Computed values

- C4H12I4N2 in P-1: rVV10 calculated minimum vertical band gap 1.586 eV
- La2Ni3IrSi4 in P-4m2: r2SCAN meta-GGA density of states at the Fermi level with spin-orbit coupling 0.47 per eV per atom, E_coh with spin-orbit coupling 5.50 eV per atom
- BaIn in Cmcm, electrons: r²SCAN + spin-orbit coupling (remark: The undoped crystal's own electrons and holes change the coefficient by 10 μV/K or more up to 10²¹ per cm³ at 300 K, up to 10²¹ at 600 K and up to 10²¹ at 900 K, and the second set's often at heavier doping and lower temperature too. Those values, of which some even have their sign reversed, hang on the overlap, and on giving electrons and holes the same relaxation time. r2SCAN can close a real gap. HSE06 gives these bands no gap) thermoelectric power (TEP) at 600 K with doping of 1e+18 per cubic centimetre -2 μV K⁻¹, thermoelectric power (TEP) at 600 K with doping of 1e+19 per cubic centimetre -2 μV K⁻¹, thermoelectric power (TEP) at 600 K with doping of 1e+20 per cubic centimetre -4 μV K⁻¹, thermoelectric power (TEP) at 600 K with doping of 1e+21 per cubic centimetre -26 μV K⁻¹
- UCdO4 in R-3m: mBEEF calculated minimum vertical band gap 2.386 eV
- PtSnO4 in Cmmm: HSE06 hybrid DFT calculated E_g 1.49 eV
- PtBeSi in Pnma: r2SCAN meta-GGA average imaginary part of the interband relative permittivity (800–2500 nm) 16
- SrV4O10 in P-1: r²SCAN+U E above hull 0.0 meV per atom, density 3.89 g/cm³
- amorphous C58H37Si5 at 2.459 g/cm³: r²SCAN+rVV10 (remark: a learned potential made the glass; the glass is under strong stress; this method failed its lab check; its conductivities tend to be low) thermal conductivity at 100 K from Allen-Feldman theory 0.385 W m-1 K-1, thermal conductivity at 150 K from Allen-Feldman theory 0.659 W m-1 K-1, thermal conductivity at 200 K from Allen-Feldman theory 0.903 W m-1 K-1, thermal conductivity at 250 K from Allen-Feldman theory 1.11 W m-1 K-1, thermal conductivity at 400 K from Allen-Feldman theory 1.54 W m-1 K-1, thermal conductivity at 500 K from Allen-Feldman theory 1.72 W m-1 K-1